DFT results

[r²SCAN+rVV10] amorphous SiB0.639 (mass density 2.450 g cm⁻³) (remark: a learned potential made the glass): pressure = -0.3 GPa
[r²SCAN+rVV10] amorphous SiB:H (28 at.% Si, 55 at.% B and 17 at.% H, mass density 1.849 g cm⁻³) (remark: a learned potential made the glass): pressure = -2.3 GPa